According to r²SCAN+D4, the (0001) surface of Sb4Te3S3 [R3m] has a surface energy of 0.14 J/m2.